DFT results

r2SCAN with spin–orbit coupling run on Bi₅CuS₈ (space group C2) (remark: The undoped crystal's own electrons and holes change the coefficient by 10 μV/K or more up to 10²⁰ per cm³ at 300 K, up to 10²⁰ at 600 K and up to 10²¹ at 900 K, and the second set's often at heavier doping and lower temperature too. Those values, of which some even have their sign reversed, hang on the overlap, and on giving electrons and holes the same relaxation time. r2SCAN can close a real gap. HSE06 gives these bands a gap of 0.32 eV) finished: Seebeck coefficient along the most conductive principal axis at room temperature without doping = -82 uV/K, Seebeck coefficient along the most conductive principal axis at 600 K without doping = -71 uV/K, Seebeck coefficient along the most conductive principal axis at 900 K without doping = -67 uV/K, zero-doping Seebeck coefficient at room temperature in the second most conductive principal direction = 40 uV/K, zero-doping Seebeck coefficient at 600 K in the second most conductive principal direction = 40 uV/K, zero-doping Seebeck coefficient at 900 K in the second most conductive principal direction = 37 uV/K
HSE06 with spin–orbit coupling run on Bi₂SeS₂ (space group Immm) finished: intrinsic c-axis thermopower at room temperature = -146 uV/K, intrinsic c-axis thermopower at 600 K = -200 uV/K, intrinsic c-axis thermopower at 900 K = -222 uV/K
r2SCAN with spin–orbit coupling run on chalcopyrite-ordered Ga₂SbAs (remark: The undoped crystal's own electrons and holes change the coefficient by 10 μV/K or more up to 10¹⁸ per cm³ at 900 K, and the second set's often at heavier doping and lower temperature too. Those values hang on the gap, and on giving electrons and holes the same relaxation time. r2SCAN usually makes a gap too narrow. HSE06 gives these bands a gap of 0.97 eV) finished: Seebeck coefficient S of the undoped material at room temperature = -740 uV/K, Seebeck coefficient S of the undoped material at 600 K = -373 uV/K, Seebeck coefficient S of the undoped material at 900 K = -280 uV/K
r2SCAN with spin–orbit coupling run on strontium arsenide (Sr₃As₂) (space group Pnma) (remark: The undoped crystal's own electrons and holes change the coefficient by 10 μV/K or more up to 10¹⁸ per cm³ at 900 K, and the second set's often at heavier doping and lower temperature too. Those values hang on the gap, and on giving electrons and holes the same relaxation time. r2SCAN usually makes a gap too narrow) finished: Sa (undoped, 600 K) = -418 uV/K, Sa (undoped, 900 K) = -333 uV/K, thermopower S (undoped, b direction, 600 K) = -349 uV/K, thermopower S (undoped, b direction, 900 K) = -144 uV/K
HSE06 with spin–orbit coupling run on cubic cesium potassium antimonide finished: Seebeck coefficient S of the undoped material at 900 K = -664 uV/K
r2SCAN with spin–orbit coupling run on Zn₅TeSe₄ (space group R3m) (remark: The undoped crystal's own electrons and holes change the coefficient by 10 μV/K or more up to 10¹⁸ per cm³ at 900 K, and the second set's often at heavier doping and lower temperature too. Those values hang on the gap, and on giving electrons and holes the same relaxation time. r2SCAN usually makes a gap too narrow. HSE06 gives these bands a gap of 1.17 eV) finished: Sa (undoped, 600 K) = -179 uV/K, Sa (undoped, 900 K) = -145 uV/K, intrinsic c-axis thermopower at 600 K = -713 uV/K, intrinsic c-axis thermopower at 900 K = -521 uV/K
r2SCAN with spin–orbit coupling run on PdAg2S (space group Cmcm) (remark: The undoped crystal's own electrons and holes change the coefficient by 10 μV/K or more up to 10²¹ per cm³ at 300 K, up to 10²¹ at 600 K and up to 10²¹ at 900 K, and the second set's often at heavier doping and lower temperature too. Those values, of which some even have their sign reversed, hang on the overlap, and on giving electrons and holes the same relaxation time. r2SCAN can close a real gap. HSE06 gives these bands no gap) finished: Seebeck coefficient S of the undoped material at room temperature = -1 uV/K, Seebeck coefficient S of the undoped material at 600 K = -3 uV/K, Seebeck coefficient S of the undoped material at 900 K = -7 uV/K
r2SCAN with spin–orbit coupling run on BaMg₅Sb₄ (space group P-3m1) (remark: The undoped crystal's own electrons and holes change the coefficient by 10 μV/K or more up to 10¹⁸ per cm³ at 600 K and up to 10¹⁹ at 900 K, and the second set's often at heavier doping and lower temperature too. Those values, of which some even have their sign reversed, hang on the gap, and on giving electrons and holes the same relaxation time. r2SCAN usually makes a gap too narrow. HSE06 gives these bands a gap of 0.65 eV) finished: Seebeck coefficient S of the undoped material at 600 K = -155 uV/K, Seebeck coefficient S of the undoped material at 900 K = -172 uV/K
r2SCAN with spin–orbit coupling run on Hg₂CdSe₃ (space group Cc) (remark: The undoped crystal's own electrons and holes change the coefficient by 10 μV/K or more up to 10¹⁹ per cm³ at 300 K, up to 10²⁰ at 600 K and up to 10²⁰ at 900 K, and the second set's often at heavier doping and lower temperature too. Those values, of which some even have their sign reversed, hang on the gap, and on giving electrons and holes the same relaxation time. r2SCAN can close a real gap) finished: Seebeck coefficient along the most conductive principal axis at room temperature without doping = -68 uV/K, Seebeck coefficient along the most conductive principal axis at 600 K without doping = -63 uV/K, Seebeck coefficient along the most conductive principal axis at 900 K without doping = -57 uV/K, zero-doping Seebeck coefficient at room temperature in the second most conductive principal direction = -70 uV/K, zero-doping Seebeck coefficient at 600 K in the second most conductive principal direction = -64 uV/K, zero-doping Seebeck coefficient at 900 K in the second most conductive principal direction = -57 uV/K
r2SCAN with spin–orbit coupling run on YbCdSn (space group P-62m) (remark: The undoped crystal's own electrons and holes change the coefficient by 10 μV/K or more up to 10²¹ per cm³ at 300 K, up to 10²¹ at 600 K and up to 10²¹ at 900 K, and the second set's often at heavier doping and lower temperature too. Those values, of which some even have their sign reversed, hang on the overlap, and on giving electrons and holes the same relaxation time. r2SCAN can close a real gap) finished: Seebeck coefficient S of the undoped material at room temperature = -144 uV/K, Seebeck coefficient S of the undoped material at 600 K = -126 uV/K, Seebeck coefficient S of the undoped material at 900 K = -100 uV/K
r2SCAN with spin–orbit coupling run on grumiplucite (Bi2HgS4) (space group C2/m) (remark: The undoped crystal's own electrons and holes change the coefficient by 10 μV/K or more up to 10¹⁸ per cm³ at 900 K, and the second set's often at heavier doping and lower temperature too. Those values hang on the gap, and on giving electrons and holes the same relaxation time. r2SCAN usually makes a gap too narrow. HSE06 gives these bands a gap of 1.35 eV) finished: Seebeck coefficient along the most conductive principal axis at 600 K without doping = -388 uV/K, Seebeck coefficient along the most conductive principal axis at 900 K without doping = -357 uV/K, zero-doping Seebeck coefficient at 600 K in the second most conductive principal direction = -777 uV/K, zero-doping Seebeck coefficient at 900 K in the second most conductive principal direction = -497 uV/K, Seebeck coefficient α without doping (third most conductive axis, T = 600 K) = 122 uV/K
r2SCAN with spin–orbit coupling run on AgAuAl₂O₄ (space group P-6m2) (remark: The undoped crystal's own electrons and holes change the coefficient by 10 μV/K or more up to 10¹⁸ per cm³ at 600 K and up to 10¹⁹ at 900 K, and the second set's often at heavier doping and lower temperature too. Those values hang on the gap, and on giving electrons and holes the same relaxation time. r2SCAN usually makes a gap too narrow. HSE06 gives these bands a gap of 1.36 eV) finished: Seebeck coefficient S of the undoped material at 600 K = -19 uV/K, Seebeck coefficient S of the undoped material at 900 K = -29 uV/K
r2SCAN with spin–orbit coupling run on Ba₄SrSn₅O₁₅ (space group P4/mmm) finished: Sa (undoped, 900 K) = -742 uV/K
HSE06 with spin–orbit coupling run on tellurium (Te) (space group R-3) finished: Seebeck coefficient S of the undoped material at 600 K = 28 uV/K, Seebeck coefficient S of the undoped material at 900 K = 42 uV/K
r2SCAN with spin–orbit coupling run on NbNiTe₅ (space group Cmcm) (remark: The undoped crystal's own electrons and holes change the coefficient by 10 μV/K or more up to 10²¹ per cm³ at 300 K, up to 10²¹ at 600 K and up to 10²¹ at 900 K, and the second set's often at heavier doping and lower temperature too. Those values, of which some even have their sign reversed, hang on the overlap, and on giving electrons and holes the same relaxation time. r2SCAN can close a real gap. HSE06 gives these bands no gap) finished: Sa (undoped, 300 K) = 2 uV/K, Sa (undoped, 600 K) = 4 uV/K, Sa (undoped, 900 K) = 8 uV/K, thermopower S (undoped, b direction, 300 K) = 14 uV/K, thermopower S (undoped, b direction, 600 K) = 22 uV/K, thermopower S (undoped, b direction, 900 K) = 28 uV/K
r2SCAN with spin–orbit coupling run on NaAsS2 (space group P21/c) finished: Seebeck coefficient along the most conductive principal axis at 900 K without doping = -817 uV/K, zero-doping Seebeck coefficient at 900 K in the second most conductive principal direction = -609 uV/K, Seebeck coefficient α without doping (third most conductive axis, T = 900 K) = -20 uV/K
r2SCAN with spin–orbit coupling run on orthorhombic silicon diarsenide (space group Pbam) (remark: The undoped crystal's own electrons and holes change the coefficient by 10 μV/K or more up to 10¹⁸ per cm³ at 900 K, and the second set's often at heavier doping and lower temperature too. Those values hang on the gap, and on giving electrons and holes the same relaxation time. r2SCAN usually makes a gap too narrow. HSE06 gives these bands a gap of 1.50 eV) finished: Sa (undoped, 600 K) = 630 uV/K, Sa (undoped, 900 K) = 354 uV/K, intrinsic c-axis thermopower at 600 K = -811 uV/K, intrinsic c-axis thermopower at 900 K = -544 uV/K
HSE06 with spin–orbit coupling run on SrCuScSe₃ (space group P2₁/m) finished: Seebeck coefficient S of the undoped material at 600 K = -256 uV/K, Seebeck coefficient S of the undoped material at 900 K = -206 uV/K
r2SCAN with spin–orbit coupling run on Cu₂HgSnSeS₃ (space group Cm) (remark: The undoped crystal's own electrons and holes change the coefficient by 10 μV/K or more up to 10¹⁹ per cm³ at 300 K, up to 10²⁰ at 600 K and up to 10²⁰ at 900 K, and the second set's often at heavier doping and lower temperature too. Those values, of which some even have their sign reversed, hang on the gap, and on giving electrons and holes the same relaxation time. r2SCAN usually makes a gap too narrow. HSE06 gives these bands a gap of 0.62 eV) finished: Seebeck coefficient α without doping (third most conductive axis, T = 300 K) = -56 uV/K, Seebeck coefficient α without doping (third most conductive axis, T = 600 K) = -35 uV/K, Seebeck coefficient α without doping (third most conductive axis, T = 900 K) = -47 uV/K
r2SCAN with spin–orbit coupling run on DyPdSb (space group P6₃mc) (remark: The undoped crystal's own electrons and holes change the coefficient by 10 μV/K or more up to 10²⁰ per cm³ at 300 K, up to 10²⁰ at 600 K and up to 10²⁰ at 900 K, and the second set's often at heavier doping and lower temperature too. Those values, of which some even have their sign reversed, hang on the overlap, and on giving electrons and holes the same relaxation time. In the DFT code and without spin-orbit coupling, HSE06 gives these bands no gap) finished: Sa (undoped, 300 K) = -2 uV/K, Sa (undoped, 600 K) = 8 uV/K, Sa (undoped, 900 K) = 16 uV/K, intrinsic c-axis thermopower at room temperature = -66 uV/K, intrinsic c-axis thermopower at 600 K = -81 uV/K, intrinsic c-axis thermopower at 900 K = -83 uV/K
r2SCAN with spin–orbit coupling run on MgPdPt2O6 (space group Cmmm) (remark: The undoped crystal's own electrons and holes change the coefficient by 10 μV/K or more up to 10¹⁹ per cm³ at 900 K, and the second set's often at heavier doping and lower temperature too. Those values hang on the gap, and on giving electrons and holes the same relaxation time. r2SCAN usually makes a gap too narrow. HSE06 gives these bands a gap of 2.18 eV) finished: Sa (undoped, 600 K) = -772 uV/K, Sa (undoped, 900 K) = -587 uV/K, thermopower S (undoped, b direction, 600 K) = -697 uV/K, thermopower S (undoped, b direction, 900 K) = -585 uV/K, intrinsic c-axis thermopower at 600 K = 617 uV/K, intrinsic c-axis thermopower at 900 K = 418 uV/K
r2SCAN with spin–orbit coupling run on Tl₂Hg₂PdCl₈ (space group C2/m) (remark: The holes are so heavy that they may hop rather than move in bands, which the calculation assumes) finished: Seebeck coefficient along the most conductive principal axis at 900 K without doping = -972 uV/K, zero-doping Seebeck coefficient at 900 K in the second most conductive principal direction = 861 uV/K, Seebeck coefficient α without doping (third most conductive axis, T = 900 K) = 631 uV/K
r2SCAN with spin–orbit coupling run on Sr₃GeN₃ (space group R-3) (remark: The undoped crystal's own electrons and holes change the coefficient by 10 μV/K or more up to 10¹⁹ per cm³ at 600 K and up to 10²⁰ at 900 K, and the second set's often at heavier doping and lower temperature too. Those values, of which some even have their sign reversed, hang on the gap, and on giving electrons and holes the same relaxation time. r2SCAN usually makes a gap too narrow. HSE06 gives these bands a gap of 0.79 eV) finished: Sa (undoped, 300 K) = -437 uV/K, Sa (undoped, 600 K) = -252 uV/K, Sa (undoped, 900 K) = -185 uV/K, intrinsic c-axis thermopower at room temperature = 541 uV/K, intrinsic c-axis thermopower at 600 K = 272 uV/K, intrinsic c-axis thermopower at 900 K = 156 uV/K
r2SCAN with spin–orbit coupling run on CuPS₃ (space group P4₂/mnm) (remark: The undoped crystal's own electrons and holes change the coefficient by 10 μV/K or more up to 10¹⁸ per cm³ at 900 K, and the second set's often at heavier doping and lower temperature too. Those values hang on the gap, and on giving electrons and holes the same relaxation time. r2SCAN usually makes a gap too narrow) finished: Sa (undoped, 900 K) = 225 uV/K